Q: What does DFT-r2SCAN give for Sc3Hf2TiC4 (#164)?
A: The conventional cell volume is 597.6 Å³ and the number of formula units Z is 4.

Q: What does DFT-r2SCAN give for Ca4NiSe5 (#166)?
A: The conventional cell volume (hexagonal axes) is 721.3 Å³ and the number of atoms in the cell is 30.